DFT results

Ba2Ti3Se8 [C2/m, No. 12]; sX-LDA; computed Eg (direct) 1.046 eV
LiAg2TaSe4 [I-4]; HSE; computed Eg (direct) 2.502 eV
RbCsAu4P2 [I-4m2, No. 119]; HSE; computed Eg (direct) 1.515 eV
Pb5S2SeTe2 [I4mm]; HSEsol; computed Eg (direct) 0.903 eV
hexagonal Ge2Bi2Te5 [P-3m1]; r²SCAN; computed Eg (direct) 0.805 eV
KSrRhF6 [P312, No. 149], +1% biaxial strain in the (11-20) plane; RS-DDH; computed Eg (direct) 7.395 eV
C7H10O5 [P1, No. 1]; r²SCAN; computed Eg (direct) 5.362 eV
Y4Hf3Ge3O18 [Cm, No. 8]; HSE; computed Eg (direct) 5.582 eV; orientationally averaged effective hole mass (harmonic average) 1.469 mₑ